Computed values

Nb2SrRbO6 (P4/mmm) by G0W0 from r2SCAN → band narrowing at EF from r2SCAN to G0W0 8 %, occupied bandwidth from G₀W₀ on top of r²SCAN 0.65 eV, quasiparticle residue ZF at the Fermi surface in G₀W₀ starting from r2SCAN 0.633